LaOsSi (P4/nmm) was studied in GGA-PBE, where its D_calc equals 9.08 g/cm³, its ΔE vs. competing phases equals -48 meV atom⁻¹, its cohesive energy of the solid equals 6.37 eV/atom and its electronic DOS g(E_F) equals 0.76 per eV per atom.
Within r2SCAN meta-GGA, Mn2FeZn (I-4m2) is found to have a D_calc of 7.31 g/cm³, a cohesive energy of the solid of 3.15 eV/atom and an electronic DOS g(E_F) of 0.52 per eV per atom.
Ti7AlH2 (Fm-3m) was studied in r2SCAN meta-GGA, where its D_calc equals 4.38 g/cm³, its cohesive energy of the solid equals 4.33 eV/atom and its electronic DOS g(E_F) equals 1.09 per eV per atom.
Ca2Fe3O8 (P-1) was studied in r2SCAN meta-GGA, where its D_calc equals 4.02 g/cm³ and its cohesive energy of the solid equals 5.22 eV/atom.
Within r2SCAN meta-GGA, HfWN2 (P63/mmc) is found to have a D_calc of 14.95 g/cm³, a ΔE vs. competing phases of 424 meV atom⁻¹, a cohesive energy of the solid of 6.81 eV/atom and an electronic DOS g(E_F) of 0.18 per eV per atom.
La2MnO4 (Cmce) was studied in r2SCAN+U, where its D_calc equals 6.40 g/cm³ and its ΔE vs. competing phases equals 73 meV atom⁻¹.
PaCBr (P4/nmm) was studied in r2SCAN+rVV10, where its D_calc equals 8.67 g/cm³ and its cohesive energy of the solid equals 6.47 eV/atom.
Ti2Ni3Be (P63/mmc) was studied in r2SCAN meta-GGA, where its D_calc equals 6.58 g/cm³, its cohesive energy of the solid equals 4.93 eV/atom and its electronic DOS g(E_F) equals 0.97 per eV per atom.